AlRuSc2 (Fm-3m, No. 225); DFT-r2SCAN; minimum optical phonon frequency ω_min at the Γ point (imaginary modes negative): 131.6 cm-1; average linear CTE at 300 K: 9.222 ×10⁻⁶ K⁻¹; thermodynamic Grüneisen parameter γth at 300 K: 1.512; constant-pressure heat capacity (Cp) at 300 K: 93.88 J/(mol K); entropy at 298.15 K: 118.52 J/(mol K)
Rh5Nb4Ti (P4/mmm, No. 123); DFT-r2SCAN; distance to the convex hull: 23 meV per atom; E_coh: 6.29 eV/atom; D(EF): 0.73 per eV per atom; band-structure Sommerfeld coefficient γ_band: 17.3 mJ/(mol K²); volumetric mass density: 10.04 g cm⁻³
titanium sesquisulfide (Ti2S3) (R-3c, No. 167); DFT-r2SCAN; distance to the convex hull: 64 meV per atom; E_coh: 5.22 eV/atom; D(EF): 0.61 per eV per atom; band-structure Sommerfeld coefficient γ_band: 7.15 mJ/(mol K²); volumetric mass density: 3.57 g cm⁻³ [experiment: Ti2S3 (phase not stated): density = 3.584 g/cm³]
Zn9Cu2Mg (P6/mmm, No. 191); DFT-r2SCAN; distance to the convex hull: 55 meV per atom; E_coh: 1.94 eV/atom; D(EF): 0.23 per eV per atom; band-structure Sommerfeld coefficient γ_band: 6.5 mJ/(mol K²); volumetric mass density: 7.16 g cm⁻³
NiFeP (P-62m, No. 189); PBEsol+DMFT; Sommerfeld coefficient γ: 32.76 mJ/(mol K²)
Ni5GaS (P4/mmm); DFT-r2SCAN; distance to the convex hull: 16 meV per atom; E_coh: 4.45 eV/atom; D(EF): 0.55 per eV per atom; band-structure Sommerfeld coefficient γ_band: 9.17 mJ/(mol K²); volumetric mass density: 8.29 g cm⁻³
CaAu5 (F-43m); DFT-r2SCAN; Cv (T = 50 K): 91.2 J/(mol K); Cv (T = 100 K): 126.6 J/(mol K); Cv (T = 200 K): 142.8 J/(mol K); Cv (T = 298 K): 146.4 J/(mol K); Cv (T = 600 K): 148.8 J/(mol K); Cv (T = 1000 K): 149.4 J/(mol K)
Li2B2O8H4 (P2_1/c, No. 14); r2SCAN+rVV10; vibrational contribution to the entropy at 50 K: 8 J/(mol K); vibrational contribution to the entropy at 100 K: 34 J/(mol K); vibrational contribution to the entropy at 200 K: 101 J/(mol K); vibrational contribution to the entropy at 298 K: 170 J/(mol K); vibrational contribution to the entropy at 600 K: 347 J/(mol K); vibrational contribution to the entropy at 1000 K: 514 J/(mol K)
Pt4NiCa2Si3 (P-4m2, No. 115); DFT-r2SCAN; distance to the convex hull: 76 meV per atom; E_coh: 5.46 eV/atom; D(EF): 0.68 per eV per atom; band-structure Sommerfeld coefficient γ_band: 15.9 mJ/(mol K²); volumetric mass density: 9.70 g cm⁻³; ΔHf (incl. SOC): -0.891 eV/atom
Y5SbS4 (Immm); DFT-r2SCAN; distance to the convex hull: 55 meV per atom; E_coh: 5.53 eV/atom; D(EF): 0.43 per eV per atom; band-structure Sommerfeld coefficient γ_band: 10.2 mJ/(mol K²); volumetric mass density: 5.04 g cm⁻³; ΔHf (incl. SOC): -2.036 eV/atom
RhScGe (Pnma, No. 62), (010)-oriented surface, d_slab = 8.2 Å; PBEsol+DMFT; Sommerfeld coefficient γ: 3.981 mJ/(mol K²)
RaRhCuH6 (P63/m); PET-MAD, harmonic, at constant volume, on a structure that the potential relaxed and DFT didn't; constant-volume heat capacity CV at 298 K (MLIP, harmonic approximation): 117.0 J/(mol K)
Li2Y2MgHfZr3N8 (P3m1); r2SCAN, harmonic, at constant volume; constant-volume heat capacity at 298 K (r2SCAN, harmonic approximation): 325 J/(mol K)
SnZn3O5 (Pmn2_1, No. 31); PET-MAD, harmonic, on a structure that the potential relaxed and DFT didn't; upper-to-lower edge frequency ratio of the lowest phonon band gap (machine-learning potential, 1 if no gap): 1.07; ZPE (MLIP): 62.8 meV per atom; vibrational entropy at 298 K from a machine-learning potential: 185.4 J/(mol K)
NiIrLaCa (Amm2, No. 38); PBEsol+DMFT; Sommerfeld coefficient γ: 5.368 mJ/(mol K²)
NiMnScSi2 (I-4m2, No. 119); DFT-r2SCAN; distance to the convex hull: 42 meV per atom; E_coh: 4.91 eV/atom; D(EF): 0.46 per eV per atom; band-structure Sommerfeld coefficient γ_band: 5.35 mJ/(mol K²); volumetric mass density: 4.89 g cm⁻³
InPd9Zr2 (I4mm, No. 107); DFT-r2SCAN; distance to the convex hull: 39 meV per atom; E_coh: 4.94 eV/atom; D(EF): 0.40 per eV per atom; band-structure Sommerfeld coefficient γ_band: 11.3 mJ/(mol K²); volumetric mass density: 10.83 g cm⁻³
Ni12CoV3 (P4/mmm, No. 123); DFT-r2SCAN; distance to the convex hull: 47 meV per atom; E_coh: 4.78 eV/atom; D(EF): 0.68 per eV per atom; band-structure Sommerfeld coefficient γ_band: 25.8 mJ/(mol K²); volumetric mass density: 8.76 g cm⁻³
HfRh2Au (P4/mmm); DFT-r2SCAN; distance to the convex hull: 0.0 meV per atom; E_coh: 5.92 eV/atom; D(EF): 0.67 per eV per atom; band-structure Sommerfeld coefficient γ_band: 6.36 mJ/(mol K²); volumetric mass density: 15.29 g cm⁻³; ΔHf (incl. SOC): -0.774 eV/atom
GaAl2Mn (P6_3/mmc, No. 194); PBEsol+DMFT; Sommerfeld coefficient γ: 21.532 mJ/(mol K²)
MgZrCoIn (P42/mmc); PBEsol+DMFT; Sommerfeld coefficient γ: 10.160 mJ/(mol K²)
WMoS4 (P-6m2); r2SCAN+rVV10; Cv (T = 50 K): 16.8 J/(mol K); Cv (T = 100 K): 50.4 J/(mol K); Cv (T = 200 K): 103.2 J/(mol K); Cv (T = 298 K): 125.4 J/(mol K); Cv (T = 600 K): 142.8 J/(mol K); Cv (T = 1000 K): 147.0 J/(mol K)
Co14Y2B (P4_2/mnm, No. 136); DFT-r2SCAN; distance to the convex hull: 13 meV per atom; E_coh: 4.86 eV/atom; D(EF): 0.84 per eV per atom; band-structure Sommerfeld coefficient γ_band: 33.7 mJ/(mol K²); volumetric mass density: 7.95 g cm⁻³
Ti6MnS12 (C2/m, No. 12); DFT-r2SCAN; distance to the convex hull: 0.0 meV per atom; E_coh: 5.02 eV/atom; D(EF): 0.38 per eV per atom; band-structure Sommerfeld coefficient γ_band: 16.9 mJ/(mol K²); volumetric mass density: 3.32 g cm⁻³
Ti3PdIn4 (P4/mmm); DFT-r2SCAN; distance to the convex hull: 27 meV per atom; E_coh: 3.80 eV/atom; D(EF): 0.55 per eV per atom; band-structure Sommerfeld coefficient γ_band: 10.40 mJ/(mol K²); volumetric mass density: 7.85 g cm⁻³
Cu2ScGe2 (P4/nmm, No. 129); DFT-r2SCAN; distance to the convex hull: 92 meV per atom; E_coh: 4.27 eV/atom; D(EF): 0.30 per eV per atom; band-structure Sommerfeld coefficient γ_band: 3.60 mJ/(mol K²); volumetric mass density: 6.68 g cm⁻³
MoV2Te6 (C2/m, No. 12), under uniaxial strain of -0.75% in the [100] direction; PBEsol+DMFT; Sommerfeld coefficient γ: 7.074 mJ/(mol K²)
TlI2Br6 (C2/c, No. 15); r2SCAN+rVV10; distance to the convex hull: 52 meV per atom; E_coh: 1.81 eV/atom; D(EF): 0.32 per eV per atom; band-structure Sommerfeld coefficient γ_band: 6.84 mJ/(mol K²); volumetric mass density: 4.86 g cm⁻³; ΔHf (incl. SOC): -0.239 eV/atom
GaAl3N4 (P-43m, No. 215); DFT-PBEsol; average linear CTE at 300 K: 3.241 ×10⁻⁶ K⁻¹; thermodynamic Grüneisen parameter γth at 300 K: 0.784; constant-pressure heat capacity (Cp) at 300 K: 127.36 J/(mol K); entropy at 298.15 K: 94.72 J/(mol K)
In4Ag4Sr3 (Immm, No. 71); DFT-r2SCAN; distance to the convex hull: 63 meV per atom; E_coh: 2.77 eV/atom; D(EF): 0.59 per eV per atom; band-structure Sommerfeld coefficient γ_band: 15.3 mJ/(mol K²); volumetric mass density: 6.36 g cm⁻³
HgYCsSe3 (Cmcm, No. 63); r2SCAN+rVV10; vibrational contribution to the entropy at 50 K: 55.2 J/(mol K); vibrational contribution to the entropy at 100 K: 124.2 J/(mol K); vibrational contribution to the entropy at 200 K: 215.4 J/(mol K); vibrational contribution to the entropy at 298 K: 273.0 J/(mol K); vibrational contribution to the entropy at 600 K: 376.2 J/(mol K); vibrational contribution to the entropy at 1000 K: 452.4 J/(mol K)
Nb2Te2S (P2_1/m, No. 11); DFT-r2SCAN; distance to the convex hull: 37 meV per atom; E_coh: 4.85 eV/atom; D(EF): 0.37 per eV per atom; band-structure Sommerfeld coefficient γ_band: 4.40 mJ/(mol K²); volumetric mass density: 6.80 g cm⁻³; ΔHf (incl. SOC): -0.778 eV/atom